We ran r2SCAN+rVV10 on tetragonal MnNa2Ge2Se6 [I4/mcm] and found that its energy above the ground-state hull is 6 meV per atom, its E_coh per atom is 3.47 eV/atom and its D_calc is 4.20 g/cc. When MnNa2Ge2Se6 (tetragonal) is measured, the density is 4.15 g/cm³ (153 K, X-ray density, X-ray diffraction).
We ran r2SCAN+rVV10 on C10H2I2O2S2 [P21/c] and found that its energy above the ground-state hull is 322 meV per atom, its E_coh per atom is 5.33 eV/atom, its D_calc is 2.74 g/cc and its formation enthalpy with spin-orbit coupling is 0.030 eV/atom.
When RbLi3Zn4F12 [Im-3] is calculated with DFT (r2SCAN), the energy above the ground-state hull is 44 meV per atom, the E_coh per atom is 3.87 eV/atom and the D_calc is 4.43 g/cc.
When rhombohedral Pu3ScRb4S8 [R-3m] is calculated with r2SCAN+rVV10, the energy above the ground-state hull is 7 meV per atom, the E_coh per atom is 4.67 eV/atom, the D_calc is 5.24 g/cc and the formation enthalpy with spin-orbit coupling is -1.951 eV/atom.
When monoclinic WAmFeNaO6 [P2_1] is calculated with r2SCAN+U, the energy above the ground-state hull is 7 meV per atom and the D_calc is 8.32 g/cc.
When orthorhombic CeTlF5 [Immm] is calculated with DFT (r2SCAN), the energy above the ground-state hull is 101 meV per atom, the E_coh per atom is 4.84 eV/atom, the D_calc is 4.33 g/cc and the formation enthalpy with spin-orbit coupling is -3.324 eV/atom.
We ran r2SCAN+U on triclinic CuMn5P6O24 [P1] and found that its energy above the ground-state hull is 72 meV per atom and its D_calc is 3.58 g/cc.
When Sr2ZnIrO6 [P-1] is calculated with DFT (r2SCAN), the energy above the ground-state hull is 0.0 meV per atom, the E_coh per atom is 4.93 eV/atom, the D_calc is 7.11 g/cc and the formation enthalpy with spin-orbit coupling is -2.017 eV/atom.
We ran DFT (r2SCAN) on monoclinic V2LiRbO6 [C2/c] and found that its energy above the ground-state hull is 34 meV per atom, its E_coh per atom is 5.39 eV/atom and its D_calc is 2.99 g/cc.